Calculated properties

PET-MAD-S 1.6+D3(BJ) (machine-learned potential) gives a 2D form of tetragonal bismuth oxide bromide [P4/nmm] (2L) a cleavage energy of 0.4 J m-2.
r2SCAN+D3(BJ) gives a 2D form of monoclinic HfTaSSe3 [Pm] (2L) a cleavage energy of 0.4 J m-2.
rVV10 gives a 2D form of monoclinic MoReS3Se [P2/m] (4L) a cleavage energy of 0.5 J m-2.
r2SCAN+D3(BJ) gives a 2D form of monoclinic Pt3Se4Te2 [Cm] (2L) a cleavage energy of 0.6 J m-2.